DFT results

According to r2SCAN meta-GGA, Tm3Ru (Pnma) has a bare Drude plasma energy of 1.97 eV, a minimum unscreened ħω_p over polarizations of 1.80 eV, an energy of the lowest plasmon mode of 13.12 eV, a solar absorptivity of the opaque material of 44 %, a T_vis of a 10 nm film of 23 % and a spectral extent of optical hyperbolicity of 0.00 eV. According to r2SCAN meta-GGA, NbNiZn (P-62m, hexagonal) has an average volume per atom of 13.7 Å^3/atom. At the r2SCAN meta-GGA level, Ca5SnS6 (C2/m) shows a formation energy from the elements of -2.10 eV atom⁻¹. At the r2SCAN meta-GGA level, Ag2TiV2S6 (C2/m, monoclinic) shows a separation of the two highest valence bands in the VBM spin channel of 0.25 eV. At the GGA-PBEsol level, LuScCu2O2Te2 (P4mm) shows a minimum optical phonon frequency ω_min at the Γ point (imaginary modes negative) of 50.32 cm-1. At the HSE06 hybrid DFT level, the V_Mg defect in MgGa2GeN4 (I-42m, tetragonal) shows a (−1/−2) charge transition level above the VBM of 1.80 eV and a (−1/−2) charge transition level below the CBM of 1.63 eV. According to r2SCAN meta-GGA, Bi2ZnF8 (C2/m, monoclinic) has a ratio of bulk to shear moduli (K/G) of 2.90, a longitudinal acoustic velocity of 3.92 km s⁻¹, a transverse sound velocity of 1.90 km s⁻¹, a Debye-averaged speed of sound of 2.14 km s⁻¹, a Debye characteristic temperature of 262 K and a minimal lattice thermal conductivity (k_min) of 0.72 W/mK. At the r2SCAN meta-GGA level, CaLaPt2As2 (P-3m1, trigonal) shows a magnitude of e²qQ/h at the La site of 6.89 MHz, a highest NQR transition frequency for La of 1.48 MHz, a Vzz(As) of -12.3 ×10²¹ V/m², a ηQ(As) of 0.00, a magnitude of e²qQ/h at the As site of 92.1 MHz and a highest NQR transition frequency for As of 46.1 MHz. According to r²SCAN+U, Na3Li3Cr2F12 garnet has a vibrational free energy F_vib at T = 50 K of 57 meV per atom, a vibrational free energy F_vib at T = 100 K of 55 meV per atom, a vibrational free energy F_vib at T = 200 K of 45 meV per atom, a vibrational free energy F_vib at T = 298 K of 26 meV per atom, a vibrational free energy F_vib at T = 600 K of -69 meV per atom and a vibrational free energy F_vib at T = 1000 K of -251 meV per atom. At the r²SCAN+rVV10 level, Al0.61Nb0.39O1.89 glass (remark: a learned potential made the glass; this method failed its lab check; its conductivities tend to be low) shows a kAF (T = 600 K) of 1.26 W/mK. At the r²SCAN+U level, Mg30CoAlO32 (P4/mmm) shows a theoretical electronic band gap of 2.24 eV. According to r2SCAN meta-GGA, InSi23 (Pm-3n, cubic) has an In RMS displacement per axis at 0 K of 0.050 Å and a Si RMS displacement per axis at 0 K of 0.049 Å.